r2SCAN predicts that Ca3Au2Al3 intermetallic (Pnma, No. 62) has a states at the Fermi level per eV per atom of its element (Ca 3d) of 0.51, a states at the Fermi level per eV per atom of its element (Au 5d) of 0.10 and a states at the Fermi level per eV per atom of its element (Al 3p) of 0.74.
r2SCAN gives ZrZnSi (zirconium zinc silicide) (Pnma, No. 62) a permittivity at 633 nm (ε1) of 3.5 and a permittivity at 633 nm (ε2) of 22.
r2SCAN predicts that Mg4Ag15In intermetallic (P4/mmm, No. 123) has a wavelength (dip in reflectance) of 460 nm and a reflectance (dip in reflectance) of 58 %.
r2SCAN gives Eu2Zn2P3 (europium zinc phosphide) (C2/m, No. 12) a bulk modulus of 66 GPa.